## Zr2Rh on top of InGaAs2(110)
r²SCAN with HSE06 band edges results
remark: this method failed its lab check
n-type Schottky barrier height: -0.26 eV
p-type Schottky barrier height: 0.78 eV

## CaSc5Zn6 in Immm
DFT-r2SCAN results
main component Vzz of the EFG tensor at Ca: -0.58 ×10²¹ V/m²
EFG asymmetry parameter η at the Ca site: 0.66
Ca NQCC (absolute value): 0.577 MHz
maximum calcium nuclear quadrupole resonance (NQR) frequency: 0.118 MHz

## OSc in Pmmn, (101) slab
DFT-r2SCAN results
specific surface energy: 0.94 J/m²

## CrH6Sc2 in Fm-3m
DFT-HSE06 results
calculated bandgap: 1.43 eV

## RbCaF3(100) [Pm-3m] on Si(100) [Fd-3m], coincidence cell 2
r²SCAN+rVV10 results
shortest interatomic distance across the interface: 1.76 angstrom
interfacial dipole energy: -2.28 eV

## YTi4N6 in Cmcm
DFT-r2SCAN results
intraband plasma frequency: 2.50 eV
root mean square (RMS) electron velocity on the Fermi surface: 3.96 ×10⁵ m/s
product of electrical resistivity ρ and carrier mean free path λ: 34.8 ×10⁻¹⁶ Ω m²
lowest Drude plasma frequency: 1.19 eV
plasma frequency along the direction where it is highest: 3.81 eV
product of resistivity and electron mean free path along the most favourable axis: 15.8 ×10⁻¹⁶ Ω m²

## Al2S2Se in I4_1md
AK13 results
electron band mass: 0.54 m_0

## YVS3 in Pnma
r²SCAN with spin–orbit coupling results
μ₀M_spin: 0.24 T

## Cr2CuFeO7 in P1
r²SCAN+U results
energy above hull (E_hull): 90 meV atom⁻¹
calculated density: 4.33 g/cm³

## HfO3Zn in R-3c, (10-14) slab
DFT-r2SCAN results
specific surface energy: 1.38 J/m²

## CaCoSr in C2/m
r²SCAN+rVV10 results
mean Bader basin volume V_Bader of Sr: 32.9 Å3
mean Bader basin volume V_Bader of Ca: 29.2 Å3
mean Bader basin volume V_Bader of Co: 39.7 Å3

## Li4Ni5O10 in P-1
DFT-r2SCAN results
ΔEf: -1.46 eV atom⁻¹

## In2TiO5 in Pnma
DFT-r2SCAN results
electron band mass: 0.32 m_0

## Hf2Ni9Y in R-3m
DFT-r2SCAN results
intraband plasma frequency: 2.62 eV
root mean square (RMS) electron velocity on the Fermi surface: 2.05 ×10⁵ m/s
product of electrical resistivity ρ and carrier mean free path λ: 17.0 ×10⁻¹⁶ Ω m²
lowest Drude plasma frequency: 2.41 eV
plasma frequency along the direction where it is highest: 2.72 eV
product of resistivity and electron mean free path along the most favourable axis: 15.8 ×10⁻¹⁶ Ω m²

## CuPdSc in I4mm
DFT-r2SCAN results
intraband plasma frequency: 4.66 eV
root mean square (RMS) electron velocity on the Fermi surface: 4.76 ×10⁵ m/s
product of electrical resistivity ρ and carrier mean free path λ: 11.5 ×10⁻¹⁶ Ω m²
lowest Drude plasma frequency: 4.60 eV
plasma frequency along the direction where it is highest: 4.69 eV
product of resistivity and electron mean free path along the most favourable axis: 10.8 ×10⁻¹⁶ Ω m²

## InPt6Sc5 in Immm
DFT-r2SCAN results
mean Bader basin volume V_Bader of Sc: 9.9 Å3
mean Bader basin volume V_Bader of Pt: 24.3 Å3
mean Bader basin volume V_Bader of In: 17.1 Å3

## NbFe6Al5 in Immm
DFT-r2SCAN results
main component Vzz of the EFG tensor at Nb: -2.63 ×10²¹ V/m²
EFG asymmetry parameter η at the Nb site: 0.57
Nb NQCC (absolute value): 20.3 MHz
maximum niobium nuclear quadrupole resonance (NQR) frequency: 3.30 MHz

## InPtSc2 in Fm-3m
DFT-r2SCAN results
calculated density: 8.38 g/cm³
cohesive energy: 4.88 eV atom⁻¹
density of states at the Fermi level: 0.564 per eV per atom

## Mn5RuTa6 in Immm
DFT-r2SCAN results
ε2 at 0.5 eV excluding the intraband (Drude) term: 4.0
ε2 at 0.75 eV excluding the intraband (Drude) term: 8.4
ε2 at 1 eV excluding the intraband (Drude) term: 13
ε2 at 1.25 eV excluding the intraband (Drude) term: 17
ε2 at 1.5 eV excluding the intraband (Drude) term: 23
ε2 at 2 eV excluding the intraband (Drude) term: 34

## α-N4Si3, vanadium-on-Si substitution, site 6c at 0.08 0.51 0, in the growth that favours it most
r²SCAN with HSE06 band edges results
formation energy (EF = Eg/2): 1.76 eV

## CrFeGaMn in F-43m
DFT-r2SCAN results
avg. Bader charge (Cr): 0.41 e
avg. Bader charge (Mn): 0.25 e
avg. Bader charge (Fe): -0.33 e
avg. Bader charge (Ga): -0.33 e

## CdF6I2Pa in Cmmm
r²SCAN+rVV10 results
width of the energy range where the principal components of Re ε differ in sign: 2.75 eV
mean imaginary part of the interband dielectric function from 800 to 2500 nm: 0.05

## C2GeSiTa4 in P-6m2
DFT-r2SCAN results
ε2 at 3 eV excluding the intraband (Drude) term: 18
ε2 at 5 eV excluding the intraband (Drude) term: 11

## Al14W in P4_2/mnm
DFT-r2SCAN results
mean Bader basin volume V_Bader of W: 35.4 Å3
mean Bader basin volume V_Bader of Al: 14.6 Å3

## Cs2Ce(BO3)2 in R-3m
DFT-r2SCAN results
main component Vzz of the EFG tensor at Cs: 7.03 ×10²¹ V/m²
EFG asymmetry parameter η at the Cs site: 0.00
Cs NQCC (absolute value): 0.583 MHz
maximum cesium nuclear quadrupole resonance (NQR) frequency: 0.125 MHz
main component Vzz of the EFG tensor at Ce: 9.03 ×10²¹ V/m²
EFG asymmetry parameter η at the Ce site: 0.00

## Ag2Se4V in P-42m
r²SCAN+rVV10 results
avg. Bader charge (Ag): 0.29 e
avg. Bader charge (V): 1.40 e
avg. Bader charge (Se): -0.49 e

## Ba3Bi5 in Fdd2
r²SCAN+rVV10 results
D(EF): 0.38 per eV per atom

## AgAsBa2 in R-3m
DFT-r2SCAN results
hole effective mass mh* harmonically averaged over directions: 1.574 m_0
G_Hill: 12.31 GPa
modulus of elasticity (Hill average): 31.12 GPa
elastic tensor component C11: 43.23 GPa
elastic tensor component C12: 13.41 GPa

## GaGeKS4 in I-4
DFT (LDA) results
frequency of the lowest Γ-point optical mode (negative values denote imaginary frequencies): 72.95 cm⁻¹

## B3Ca4O10Y in Cm
DFT-r2SCAN results
remark: signs depend on the cell's orientation
bare electronic contribution to r62: -0.76 pm/V
bare electronic contribution to r33: 0.30 pm/V
bare electronic contribution to r21: -0.77 pm/V
bare electronic contribution to r31: 0.41 pm/V
bare electronic contribution to r42: -0.49 pm/V
bare electronic contribution to r11: 0.25 pm/V

## TeO1.75S0.25 in P41212, random alloy
DFT-HSE06 results
calculated Eg (with SOC): 2.98 eV

## BaO13S4 in C2/c
DFT-r2SCAN results
calculated density: 2.99 g/cm³
signed distance to the hull of all other phases (positive above): -40 meV atom⁻¹
cohesive energy: 4.43 eV atom⁻¹